DFT results

DD-RSH-CAM with spin-orbit coupling gives inverse perovskite strontium lithium hydride (Pm-3m, No. 221) a calculated excess of the smallest direct bandgap over the fundamental bandgap at the DD-RSH-CAM level of 1.21 eV.
DD-RSH-CAM with spin-orbit coupling predicts that SnTiZrPbO₆ (R3m, No. 160) has a calculated excess of the smallest direct bandgap over the fundamental bandgap at the DD-RSH-CAM level of 0.00 eV.